Simulation summary

compound, space group, case, theory, remark, result
MgGa2O4, R3m, -, DFT (PBEsol), -, formation enthalpy -2.19 eV per atom
Ba2P2Se6, P21/c, -, r2SCAN+rVV10, without LO-TO splitting, highest Γ-point phonon frequency 482 cm⁻¹
alpha-SeO2, -, "(001) biaxial strain, ε∥ = -3%, ε⊥ = 0", rVV10, without LO-TO splitting, highest Γ-point phonon frequency 868 cm⁻¹
CaAl2Si2, P63/mmc, -, r2SCAN meta-GGA, -, modulus of elasticity in shear 36.0 GPa; tensile modulus 91.2 GPa; Poisson ratio (ν) 0.27; theoretical density 2.36 g/cm^3; K 63.9 GPa; Ranganathan–Ostoja-Starzewski anisotropy index 0.39
ScMn4B4, P42/n, -, r2SCAN meta-GGA, -, nearest-neighbour spacing d(B–B) 1.71 Å; minimum Mn–B interatomic distance 2.02 Å; minimum Sc–B interatomic distance 2.60 Å
KNaMoS4, P21/m, -, r2SCAN+rVV10, -, average electron effective mass 0.98 m0
RbCd(NO2)3, R3, -, r2SCAN meta-GGA, -, Rb-site Vzz -0.44 ×10²¹ V/m²; ηQ(Rb) 0.00; magnitude of the Rb quadrupole coupling constant 1.40 MHz; highest nuclear quadrupole resonance frequency of rubidium 0.702 MHz; Cd-site Vzz -2.42 ×10²¹ V/m²; ηQ(Cd) 0.00
InGa4N5, Cm, -, PET-OMAD-S (machine-learned potential), -, average volume per atom 12.1 Å3/atom
Sm2Co3Ge5, Ibam, -, r2SCAN meta-GGA, -, density of states at the Fermi energy 0.49 per eV per atom
TaPd6Cu5, Cmmm, -, r2SCAN meta-GGA, -, average QTAIM charge of Ta 1.64 e; average QTAIM charge of Pd -0.41 e; average QTAIM charge of Cu 0.17 e
Cu2ZnSnS4, I-42m, "Ru substituting for Zn, 1 in 5", r2SCAN meta-GGA, -, cell parameter a 5.452 Å; length of lattice vector c 10.68 Å; mean dopant-site bond length (CN = 4) 2.257 Å; change in cell volume per atom 0.085 %
Ca14MgAl, Amm2, -, r2SCAN meta-GGA, -, Mg-site Vzz 0.95 ×10²¹ V/m²; ηQ(Mg) 0.02; magnitude of the Mg quadrupole coupling constant 4.56 MHz; highest nuclear quadrupole resonance frequency of magnesium 1.37 MHz; Al-site Vzz 1.26 ×10²¹ V/m²; ηQ(Al) 0.17
Ag2ZnSiO4, Pc, +0.5% [001] uniaxial strain, DFT (PBEsol), -, theoretical Eg 0.56 eV
PdTe2–1L α-In2Se3 (tetrahedral In down) interface, -, -, r2SCAN+rVV10 with HSE06 band edges, "this method failed a lab check: a barrier's change between two contacts, against spectra", Schottky barrier Φn 0.674 eV; Schottky barrier Φp 0.864 eV
K2AlH4F, P4/mmm, -, r2SCAN meta-GGA, -, mean K Bader volume 21.2 Å³; mean Al Bader volume 4.0 Å³; mean H Bader volume 14.6 Å³; mean F Bader volume 13.2 Å³
Y3IrIn5, P-62m, -, r2SCAN meta-GGA, -, Y 4d partial density of states at the Fermi level per eV per Y atom 0.44; Ir 5d partial density of states at the Fermi level per eV per Ir atom 0.23; In 5s partial density of states at the Fermi level per eV per In atom 0.023; In 5p partial density of states at the Fermi level per eV per In atom 0.22